DFT results

With r2SCANh, we obtain for vanadium(IV) oxide(B) (No. 12) (remark: the magnetic order is undecided) a maximum atomic magnetic moment μ_max of 0.86 μ_B and a spontaneous magnetization of 0.34 T.
Calculations on CdCaO₂ (No. 141) with DFT (r2SCAN) yield a magnetic moment per atom of 0.00 μ_B/atom.
With DFT (r2SCAN), we obtain for SnAu₂P₂ (No. 63) a reflectance at 450 nm of 47 %, a reflectance at 550 nm of 51 %, a reflectance at 633 nm of 47 % and a reflectance at 650 nm of 47 %.
With DFT (r2SCAN), we obtain for GaB₂NP₂ (No. 156) (at the lattice parameters of GaB₂NAs₂) a mean nearest-neighbor separation of 1.889 Å and an average P-site bond length (first coordination sphere) of 2.044 Å.